F on O's site in Ca2VO4Br (Pbcm) was studied in the study of a defect in HSE06 (on r²SCAN's structures), where its depth of the deepest CTL from the closest band edge (HSE06 hybrid functional) equals 2.06 eV and its impurity donor depth below the bottom of the conduction band with the HSE06 hybrid functional equals 2.10 eV.